[r²SCAN+U] WOF3 (P212121), at 300 K: a-axis lattice thermal conductivity = 1.9 W m⁻¹ K⁻¹, lattice thermal conductivity along the b axis = 3.1 W m⁻¹ K⁻¹, lattice thermal conductivity along the c axis = 2.2 W m⁻¹ K⁻¹
[LDA] NbIr (P4/mmm), +2% uniaxial strain along [001], other dimensions held: electronic density of states near the Fermi level (within about 0.2 eV) = 0.884 states/eV per atom, mean magnitude of the group velocity on the Fermi surface = 5.953 10⁵ m/s, σ (uniaxial, tension positive) = 9.041 GPa
[HSE06 + spin-orbit coupling] Bi3ScSe6 (P21/m): thermopower S (undoped, T = 300 K) = -300 μV K⁻¹, thermopower S (undoped, T = 600 K) = -184 μV K⁻¹, thermopower S (undoped, T = 900 K) = -136 μV K⁻¹
[r2SCAN] MgCuAl3 (Pnma): ε_2^inter(3 eV) = 15, ε_2^inter(5 eV) = 3.3
[r2SCAN] SrPd3O6 (Cmmm), at 300 K: frequency at which the normalised accumulated lattice thermal conductivity reaches 50% = 71 1/cm, frequency at which the normalised accumulated lattice thermal conductivity reaches 90% = 207 1/cm
[r2SCAN] MgNiIrGa (F-43m): Ni-projected spin moment magnitude from a calculation with spin-orbit coupling = 0.31 μ_B, net spin moment with SOC = 0.32 μB per formula unit
[r²SCAN+rVV10] TiCoNi2Sb4 (P2/m): E_form = -0.24 eV per atom
[r2SCAN] HgCd2S2Se (Imm2) (remark: without LO-TO splitting): highest optical phonon frequency at Γ = 274 1/cm
[r²SCAN + spin-orbit coupling] half-Heusler MgCuSb, n-type carriers (remark: The undoped crystal's own electrons and holes change the coefficient by 10 μV/K or more up to 10²¹ per cm³ at 300 K, up to 10²¹ at 600 K and up to 10²¹ at 900 K, and the second set's often at heavier doping and lower temperature too. Those values hang on the overlap, and on giving electrons and holes the same relaxation time. r2SCAN can close a real gap. HSE06 gives these bands no gap): maximum PF/τ at 300 K = 1.2 ×10¹⁰ W/(m K² s), maximum PF/τ at 600 K = 4.7 ×10¹⁰ W/(m K² s), maximum PF/τ at 900 K = 10 ×10¹⁰ W/(m K² s)
[r2SCAN] La2NiNpS5 (Cmc21): mean atoms-in-molecules (AIM) charge on La = 1.89 e, mean atoms-in-molecules (AIM) charge on Ni = 0.40 e, mean atoms-in-molecules (AIM) charge on Np = 1.83 e, mean atoms-in-molecules (AIM) charge on S = -1.20 e
[HSE06] BaZnO2 (Cmcm), +2% biaxial strain in the (010) plane: computed band-gap energy = 3.77 eV
[r2SCAN] ordered Cd0.5Zn0.5Se0.5S0.5 (11-20) (R3m), CdZnSeS-terminated, with CdZnSeS beneath, from the bulk band edges: surface IP = 5.61 eV